Simulation summary

* CsKNa2Te2 (P4mm): r²SCAN+SOC valence-band spin splitting 0.00 meV, spin-orbit-induced spin splitting in the conduction band 0.00 meV
* orthorhombic BeMg₂SSe₂ (Imm2, No. 44): LMBJ conduction-band effective mass 0.53 m₀
* thortveitite (Sc2Si2O7) (C2/m), (110) surface: r²SCAN surface electron affinity (semilocal DFT) 2.95 eV, surface IE (semilocal DFT) 7.90 eV
* PbS(110) [Fm-3m]/Ca₃PN(110) [Pm-3m] heterointerface, coincidence cell 2: r²SCAN+rVV10 with HSE06 band edges valence band discontinuity ΔEv (positive if higher in PbS) -0.522 eV, conduction band discontinuity ΔEc (positive if higher in PbS) -1.70 eV